DFT results

Q: What does r2SCAN+rVV10 give for Pt2CrSe6 (C2/m)?
A: The relative change in magnetic moment per unit volumetric strain, (dM/M)/(dV/V) is 0.45 and the K is 44.3 GPa.

Q: What does DFT-r2SCAN give for NiRu3Ir12 (P4/mmm)?
A: The relative change in magnetic moment per unit volumetric strain, (dM/M)/(dV/V) is 6.83 and the K is 355 GPa.

Q: What does r2SCAN+rVV10 give for AgMn2GeTe4 (I-42m)?
A: The relative change in magnetic moment per unit volumetric strain, (dM/M)/(dV/V) is 0.31 and the K is 42.1 GPa.

Task: estimate the DFT-r2SCAN result for Ti3Co2 (P4/mmm).
Answer: relative change in magnetic moment per unit volumetric strain, (dM/M)/(dV/V) 1.90 and K 145 GPa

Q: What does DFT-r2SCAN give for ErMnGe (Pnma) (remark: 4f moments left out)?
A: The relative change in magnetic moment per unit volumetric strain, (dM/M)/(dV/V) is 0.61 and the K is 85.2 GPa.

Q: What does r2SCAN+rVV10 give for 1T-chromium diselenide?
A: The relative change in magnetic moment per unit volumetric strain, (dM/M)/(dV/V) is 0.44 and the K is 46.2 GPa.

Task: estimate the DFT-r2SCAN result for Nb6PtSn (Pm-3).
Answer: relative change in magnetic moment per unit volumetric strain, (dM/M)/(dV/V) 5.11

Q: What does r2SCAN+U give for Sr2NiTaO6 (Fm-3m)?
A: The relative change in magnetic moment per unit volumetric strain, (dM/M)/(dV/V) is 2.14 and the K is 159 GPa.

Task: estimate the DFT-r2SCAN result for Zr5Pd3 (Pmmm).
Answer: relative change in magnetic moment per unit volumetric strain, (dM/M)/(dV/V) 0.44 and K 130 GPa

Q: What does DFT-r2SCAN give for Fe3NiSi4 (R3)?
A: The relative change in magnetic moment per unit volumetric strain, (dM/M)/(dV/V) is 1.39 and the K is 225 GPa.

Task: estimate the DFT-r2SCAN result for Nb2Fe3Si (P63/mmc).
Answer: relative change in magnetic moment per unit volumetric strain, (dM/M)/(dV/V) 1.94 and K 179 GPa

Q: What does DFT-r2SCAN give for ZrMn12 (C2)?
A: The relative change in magnetic moment per unit volumetric strain, (dM/M)/(dV/V) is 0.93 and the K is 67.3 GPa.

Task: estimate the DFT-r2SCAN result for Mg2Zr3TiC2 (P3m1).
Answer: relative change in magnetic moment per unit volumetric strain, (dM/M)/(dV/V) -6.95 and K 91.3 GPa

Q: What does DFT-r2SCAN give for La6YAg2 (C2/m)?
A: The relative change in magnetic moment per unit volumetric strain, (dM/M)/(dV/V) is 2.46 and the K is 33.6 GPa.

Task: estimate the DFT-r2SCAN result for PdHfF6 (Fm-3m).
Answer: relative change in magnetic moment per unit volumetric strain, (dM/M)/(dV/V) 0.01 and K 83.3 GPa

Q: What does DFT-r2SCAN give for SrRh2Cu (R3m)?
A: The relative change in magnetic moment per unit volumetric strain, (dM/M)/(dV/V) is 2.01 and the K is 74.0 GPa.

Task: estimate the DFT-r2SCAN result for Ba2Sr2In3 (R-3m).
Answer: relative change in magnetic moment per unit volumetric strain, (dM/M)/(dV/V) 0.85 and K 19.7 GPa

Task: estimate the DFT-r2SCAN result for Sc2MnSi (Amm2).
Answer: relative change in magnetic moment per unit volumetric strain, (dM/M)/(dV/V) 0.34 and K 69.2 GPa

Q: What does DFT-r2SCAN give for TiPtAl (P63/mmc)?
A: The relative change in magnetic moment per unit volumetric strain, (dM/M)/(dV/V) is 3.54 and the K is 164 GPa.

Task: estimate the DFT-r2SCAN result for Zr5TiZn4 (P4/mmm).
Answer: relative change in magnetic moment per unit volumetric strain, (dM/M)/(dV/V) 0.81 and K 108 GPa

Task: estimate the DFT-r2SCAN result for NdScGe (I4/mmm) (remark: 4f moments left out).
Answer: relative change in magnetic moment per unit volumetric strain, (dM/M)/(dV/V) 0.12 and K 71.1 GPa

Task: estimate the r2SCAN+U result for CrRhSnO6 (P42nm).
Answer: relative change in magnetic moment per unit volumetric strain, (dM/M)/(dV/V) 1.26 and K 222 GPa

Task: estimate the DFT-r2SCAN result for Mn4Pd5Cu (Pmmm).
Answer: relative change in magnetic moment per unit volumetric strain, (dM/M)/(dV/V) 0.39 and K 146 GPa

Task: estimate the DFT-r2SCAN result for ZrTiPt (Imma).
Answer: relative change in magnetic moment per unit volumetric strain, (dM/M)/(dV/V) 2.43 and K 169 GPa